First-principles data

SrLa2Mn2O7 [I4mm] by HSE06 -> calculated spin-resolved band gap (one channel) 4.69 eV
potassium cerium uranium selenide K3CeU3Se8 [R-3m] by HSE06 -> calculated spin-resolved band gap (one channel) 3.17 eV
ZnBa2SbO6 [Fm-3m] by HSE06 -> calculated spin-resolved band gap (one channel) 3.85 eV
rubidium manganese scandium telluride Rb2MnSc2Te6 [C2/m] by HSE06 -> calculated spin-resolved band gap (one channel) 1.52 eV
potassium technetium phosphide K6TcP4 [P6_3mc] by HSE06 -> calculated spin-resolved band gap (one channel) 1.31 eV
lithium niobium oxide Li15Nb16O48 [R3] by HSE06 -> calculated spin-resolved band gap (one channel) 5.05 eV
Gd5Pd2O12 [C2/m] by HSE06 -> calculated spin-resolved band gap (one channel) 3.35 eV
Sr3Ni2PuO9 [P-3m1] by HSE06 -> calculated spin-resolved band gap (one channel) 3.35 eV
rubidium manganese protactinium selenide RbMnPaSe3 [Cmcm] by HSE06 -> calculated spin-resolved band gap (one channel) 2.87 eV
francium neptunium selenide FrNpSe3 [Pm-3m] by HSE06 -> calculated spin-resolved band gap (one channel) 3.00 eV
barium plutonium niobium oxide Ba4PuNb3O12 [Im-3m] by HSE06 -> calculated spin-resolved band gap (one channel) 4.20 eV
6H-Ir2FeBa3O9 by HSE06 -> calculated spin-resolved band gap (one channel) 4.05 eV
Sc3I7Br [P3m1] by HSE06 -> calculated spin-resolved band gap (one channel) 2.98 eV
scandium uranium telluride ScUTe3 [Cmcm] by HSE06 -> calculated spin-resolved band gap (one channel) 0.34 eV
potassium iron chromium sulfide KFeCrS3 [P2_1/m] by HSE06 -> calculated spin-resolved band gap (one channel) 2.89 eV
potassium barium zinc fluoride K2BaZn3F12 [R-3m] by HSE06 -> calculated spin-resolved band gap (one channel) 8.15 eV